| Compound | Space group | Method | Bulk elastic modulus [GPa] | experimental value |
|---|---|---|---|---|
| Pt-Zn-In compound Pt9Zn2In | P4/mmm | r²SCAN | 230 | - |
| Mg-Fe-Rh compound Mg3FeRh4 | Pmmm | r²SCAN | 143 | - |
| Au-Sn compound Au8Sn | I4/mmm | GGA-PBEsol | 154 | - |
| aluminum bismuth selenide (AlBiSe) | P2_1/m | LDA | 20 | - |
| B2NP | P-4m2 | GFN1-xTB (tight binding) | 241 | - |
| Cs-Mg-Sn compound Cs2MgSn | Cmcm | HSE06 | 12 | - |
| Pt3In2Sn2 | C2/m | r²SCAN | 117 | - |
| Sr2Cu4BiAs3 | P-4m2 | r²SCAN | 76 | - |
| B20 SiTc | - | r²SCAN | 242 | - |
| InSb | R-3m | r²SCAN+rVV10 | 44 | InSb (zincblende, F-43m): bulk modulus 48.3 GPa |
| calcium copper manganese telluride (CaCuMnTe3) | P2_1/m | r²SCAN+rVV10 | 40 | - |
| In4Al5Ga3P6As6 | P1 | PET-OMAD-S+D3(BJ) (machine-learned potential) | 73 | - |
| Ho6HfTa5N12 | P-62m | r²SCAN | 262 | - |
| zinc indium oxide (ZnIn5O8) | F-43m | r²SCAN | 150 | - |
| Mg-Au-Ga compound Mg2AuGa | P2_1/m | r²SCAN | 67 | - |
| Hf-Cu-Zn compound HfCu2Zn | P4/mmm | GGA-PBEsol | 132 | - |
| Nd-Ga-Al compound NdGa2Al2 | I4/mmm | r²SCAN | 82 | - |
| SrZnGa2Sn | Imm2 | SevenNet-l3i5 (machine-learned potential) | 43 | - |
| C2Hf4SSe | P-6m2 | r²SCAN | 175 | - |
| CrPS3Se | C2/m | r²SCAN+rVV10 | 31 | - |
| potassium plutonium chloride (K2PuCl6) | P-1 | r²SCAN+rVV10 | 14 | - |
| Mg-Ir-Zn compound Mg2IrZn3 | R-3m | r²SCAN | 112 | - |
| C9H13N4NdO9 | P-1 | r²SCAN+rVV10 | 34 | - |
| lanthanum rhodium palladium antimonide (La2Rh4PdSb3) | P-4m2 | r²SCAN | 128 | - |